* NbVCrMn [#216]: r²SCAN optical reflectivity R at 450 nm 57 %, optical reflectivity R at 550 nm 56 %, optical reflectivity R at 633 nm 57 %, optical reflectivity R at 650 nm 57 %
* RbCdInBr6 [#149]: PBEsol+D3(BJ) (remark: doubtful: it relaxed to a cell whose proportions differ from the given one's by over 8%) ΔEf -1.3 eV/atom